TiIn (P4/mmm) | LDA | volume of the conventional unit cell 35.39 Å³ | number of formula units Z 1
NaBiTi2O6 (P4mm) | r²SCAN+rVV10 | volume of the conventional unit cell (10 atoms) 116.1 Å³ | volume per atom 11.61 Å³
AgPdO3 (Cmmm) | PBEsol | volume of the conventional unit cell 232.4 Å³ | number of atoms in the cell 20
Ba2Pd6SnSb (C2/m) | r2SCAN | volume of the conventional unit cell 480.8 Å³ | number of atoms in the cell 20 | volume per atom 24.04 Å³
LaScBiAlO6 (R3) | PET-OMAD-S (machine-learned potential) | volume of the conventional unit cell (hexagonal axes, 30 atoms) 389.8 Å³
AlZn (I41/amd) | LDA | volume of the conventional unit cell 118.1 Å³ | number of formula units Z 4
Al8Cr3O15 (P2/m) | r²SCAN+U | volume of the conventional unit cell 513.2 Å³ | number of atoms in the cell 52
WV3C4 (Pmm2) | HISS | volume of the conventional unit cell (Z = 1) 73.92 Å³
Pb27Ti2TaO33 (P1) | r²SCAN+rVV10 | volume of the conventional unit cell 1135 Å³ | number of formula units Z 1 | volume per atom 18.01 Å³
HoBiS3 (Pnma) | r²SCAN+rVV10 | volume of the conventional unit cell 457.8 Å³ | number of atoms in the cell 20
BiSb2GaSe6 (Cm) | rVV10 | volume of the conventional unit cell 565.7 Å³ | number of atoms in the cell 20
Si5C4Ge (R3m) | rev-vdW-DF2 | volume of the conventional unit cell (hexagonal axes) 378.4 Å³ | number of formula units Z 3
W4Al3 (I4/mmm) | PET-OMAD-S (machine-learned potential) | volume of the conventional unit cell 213.1 Å³ | number of formula units Z 2
matlockite-type SrFCl | PET-OMat-S (machine-learned potential) | volume of the conventional unit cell 122.7 Å³ | number of formula units Z 2
InGa3PBi3 (P3m1) | r2SCAN | volume of the conventional unit cell 243.6 Å³ | number of formula units Z 1
Ba2Ag2WTe5 (P1) | r2SCAN | volume of the conventional unit cell (60 atoms) 1908 Å³
MnVSiO5 (Cc) | r²SCAN+U | volume of the conventional unit cell (32 atoms) 343.0 Å³
Sc2TaNbGe2 (P-4m2) | rev-vdW-DF2 | volume of the conventional unit cell 114.0 Å³ | number of formula units Z 1 | volume per atom 19.00 Å³
ZnNS3 (C2/m) | HSE06+D3(BJ) | volume of the conventional unit cell (Z = 4) 330.4 Å³
Ba5Ga5Al (P-6m2) | N12 | volume of the conventional unit cell 325.7 Å³ | number of formula units Z 1 | volume per atom 29.61 Å³
Zr2Co (I4/mcm) | LDA | volume of the conventional unit cell 205.1 Å³ | number of atoms in the cell 12
Cs2NpCl6 (Fm-3m) | PBEsol | volume of the conventional unit cell (36 atoms) 1174 Å³
Ag2LiPO4 (I-4) | PBEsol | volume of the conventional unit cell (Z = 2) 193.8 Å³
HfSiO4 (R-3m) | PBE | volume of the conventional unit cell (hexagonal axes, 36 atoms) 839.5 Å³ | volume per atom 23.32 Å³
V2MoCr (Fm-3m) | PET-OMAD-S (machine-learned potential) | volume of the conventional unit cell 207.6 Å³ | number of formula units Z 4
Cu5Pd (R32) | r2SCAN | volume of the conventional unit cell (hexagonal axes, Z = 3) 218.4 Å³
RbCeAgS3 (Cmcm) | r²SCAN+rVV10 | volume of the conventional unit cell 621.6 Å³ | number of formula units Z 4
KBTeO5 (Pna21) | r2SCAN | volume of the conventional unit cell 775.7 Å³ | number of atoms in the cell 64
BaCdAl (Pnma) | r²SCAN+rVV10 | volume of the conventional unit cell 345.8 Å³ | number of atoms in the cell 12
PrRh6P4 (P-6) | r2SCAN | volume of the conventional unit cell 160.4 Å³ | number of atoms in the cell 11
Sr2CaTa3O9 (Cmmm) | MACE-MPA-0 (machine-learned potential) | volume of the conventional unit cell (30 atoms) 397.9 Å³
ICl (P21/c) | r²SCAN0 | volume of the conventional unit cell (Z = 8) 600.3 Å³ | volume per atom 37.52 Å³